DFT (PBEsol) gives GaAl₂P₂As (P3m1, No. 156) (+2.25% biaxial strain in the (0001) plane, other dimensions held) a strain energy of 12.34 meV per atom and a mean in-plane stress (negative in compression) of 4.072 GPa.
r2SCAN meta-GGA gives PdZnAl (I4mm, No. 107) a perceptual lightness L* of 79, an a* value of 2, a CIELAB b* of 5 and a C* of 5.
TM predicts that Zn₆SnSSe₆ (R3m, No. 160) (remark: doubtful: it includes the strain energy of another functional's geometry) has a formation energy of -0.4 eV atom⁻¹.
r2SCAN meta-GGA gives TaCo₂Al₅ (I4/mmm, No. 139) a formation energy of -0.4 eV atom⁻¹.
r2SCAN meta-GGA predicts that barium pernitride (I4/mmm, No. 139) has a calculated density of 4.90 g/cm3, an atomisation energy per atom of 4.55 eV atom⁻¹ and an electronic DOS g(EF) of 0.085 per eV per atom.
r2SCAN+rVV10 gives BaSrCdSb₂ (Cmc2₁, No. 36) a C11 of 82.0 GPa, a C12 of 31.0 GPa, a C13 of 22.8 GPa, a C22 of 63.0 GPa, a C23 of 21.8 GPa and a C33 of 38.7 GPa.
PET-OMat-S (machine-learned potential) gives Zn substituting for As in Ag3AsS4 (Pmn21) (1 in 4) a substitutional energy of 0.5 eV.
PBEsol+D3(BJ) gives SiGeS4 (P21) a mh* (harmonic average over directions) of 1.486 mₑ.
r2SCAN meta-GGA predicts that Sc3GaS2 (Immm) has an orbital-resolved DOS at EF for Sc 3d (eV⁻¹ per Sc atom) of 0.29, an orbital-resolved DOS at EF for Ga 4s (eV⁻¹ per Ga atom) of 0.002, an orbital-resolved DOS at EF for Ga 4p (eV⁻¹ per Ga atom) of 0.18 and an orbital-resolved DOS at EF for S 3p (eV⁻¹ per S atom) of 0.029.
HSE06 hybrid DFT predicts that Zr hopping between interstitial positions in carbon (Fd-3m, No. 227) (diamond-cubic, charge state 0) (remark: r2SCAN's barrier changed by +0.37 eV from the smaller supercell to the larger, so it may not be converged in the cell's size) has a 3D migration barrier of 3.33 eV.
r2SCAN meta-GGA gives Sr₂Ag₃AuGa₄ (P-4m2, No. 115) a width of the hyperbolic region of 0.00 eV and a ⟨ε2^inter⟩ (800–2500 nm) of 39.
r2SCAN meta-GGA predicts that Ti₃W₃B₄ (Amm2, No. 38) has an imaginary part of the dielectric constant due to interband transitions at 3 eV of 16 and an imaginary part of the dielectric constant due to interband transitions at 5 eV of 12.
r2SCAN meta-GGA predicts that Ca₅AgIn₄ (P4/mmm, No. 123) has a formation energy of -0.5 eV atom⁻¹.
r2SCAN with spin–orbit coupling gives BaSrMgAs2 (Cmc21) an intrinsic thermopower at 600 K of -383 μV K⁻¹ and an intrinsic thermopower at 900 K of -296 μV K⁻¹.
r2SCAN+rVV10 gives In2O2F (Ibca) a calculated density of 6.49 g/cm3, a decomposition energy (negative if stable) of 207 meV per atom, an atomisation energy per atom of 4.22 eV atom⁻¹ and an electronic DOS g(EF) of 0.13 per eV per atom.
r2SCAN+U gives Ti3VSb2(PO4)6 (R3) a shear elastic modulus of 43.3 GPa, a Young's modulus of 108 GPa, a Poisson's ratio (μ) of 0.25, a calculated density of 3.47 g/cm3, a bulk modulus B of 69.5 GPa and a universal anisotropy index A^U of 0.25.